| crystal | symmetry | functional | result |
|---|---|---|---|
| rhombohedral Zn₈AgLa₃ | #160 | r2SCAN | hull distance 108 meV/atom; E_coh 2.47 eV/atom; Fermi-level density of states 0.46 per eV per atom; γ_bare 13.1 mJ/(mol K²); crystallographic density D_x 7.31 g/cm³ |
| orthorhombic Al₄NiNd | #63 | r2SCAN | hull distance 5 meV/atom; Fermi-level density of states 0.33 per eV per atom; γ_bare 4.62 mJ/(mol K²); crystallographic density D_x 4.85 g/cm³ |
| tetragonal Cu₂YBaO₅ | #123 | r2SCAN | hull distance 23 meV/atom; E_coh 5.25 eV/atom; Fermi-level density of states 0.04 per eV per atom; γ_bare 0.90 mJ/(mol K²); crystallographic density D_x 6.46 g/cm³ |
| tetragonal AuPd₃Ca₂Si₄ | #115 | r2SCAN | hull distance 1 meV/atom; E_coh 4.59 eV/atom; Fermi-level density of states 0.45 per eV per atom; γ_bare 10.6 mJ/(mol K²); crystallographic density D_x 6.64 g/cm³; formation energy E_f calculated with spin–orbit coupling (SOC) -0.743 eV/atom |
| HfNb2Sb | Cmcm | r2SCAN | hull distance 49 meV/atom; E_coh 5.78 eV/atom; Fermi-level density of states 0.53 per eV per atom; γ_bare 5.00 mJ/(mol K²); crystallographic density D_x 10.06 g/cm³; formation energy E_f calculated with spin–orbit coupling (SOC) -0.341 eV/atom |
| orthorhombic La₅SbSe₄ | #71 | r2SCAN+rVV10 | hull distance 11 meV/atom; E_coh 5.59 eV/atom; Fermi-level density of states 0.56 per eV per atom; γ_bare 13.3 mJ/(mol K²); crystallographic density D_x 6.38 g/cm³; formation energy E_f calculated with spin–orbit coupling (SOC) -2.116 eV/atom |
| monoclinic Ni₅Fe₂Zr₂ | #12 | r2SCAN | hull distance 36 meV/atom; E_coh 5.20 eV/atom; Fermi-level density of states 0.56 per eV per atom; γ_bare 11.88 mJ/(mol K²); crystallographic density D_x 8.28 g/cm³ |
| cubic ScY₇ | #225 | r2SCAN | hull distance 76 meV/atom; E_coh 4.03 eV/atom; Fermi-level density of states 1.30 per eV per atom; γ_bare 24.40 mJ/(mol K²); crystallographic density D_x 4.22 g/cm³ |
| hexagonal Al₃PtZr₂ | #194 | r2SCAN | hull distance 0.0 meV/atom; E_coh 5.53 eV/atom; Fermi-level density of states 0.56 per eV per atom; γ_bare 7.92 mJ/(mol K²); crystallographic density D_x 7.38 g/cm³; formation energy E_f calculated with spin–orbit coupling (SOC) -0.891 eV/atom |
| tetragonal ZnPd₈Mg₂ | #123 | r2SCAN | hull distance 92 meV/atom; E_coh 3.81 eV/atom; Fermi-level density of states 0.80 per eV per atom; γ_bare 20.8 mJ/(mol K²); crystallographic density D_x 9.39 g/cm³ |
| ScCoSb | F-43m | r2SCAN | hull distance 129 meV/atom; E_coh 4.38 eV/atom; Fermi-level density of states 1.05 per eV per atom; γ_bare 7.47 mJ/(mol K²); crystallographic density D_x 6.60 g/cm³; formation energy E_f calculated with spin–orbit coupling (SOC) -0.616 eV/atom |
| MnIrO4 | Pnc2 | r2SCAN+U | hull distance 59 meV/atom; Fermi-level density of states 0.19 per eV per atom; γ_bare 2.76 mJ/(mol K²); crystallographic density D_x 8.63 g/cm³; formation energy E_f calculated with spin–orbit coupling (SOC) -1.398 eV/atom |